DFT results

With DFT (r2SCAN), we obtain for L12 InMg₃ an In 5s contribution to N(E_F) in states per eV per In atom of 0.059 and an In 5p contribution to N(E_F) in states per eV per In atom of 0.64.

Calculations on CuPd₆Pt₂ (C2/m, #12) with DFT (r2SCAN) yield a Pd 4d contribution to N(E_F) in states per eV per Pd atom of 1.19, a Pt 5d contribution to N(E_F) in states per eV per Pt atom of 1.28 and a Cu 3d contribution to N(E_F) in states per eV per Cu atom of 0.52.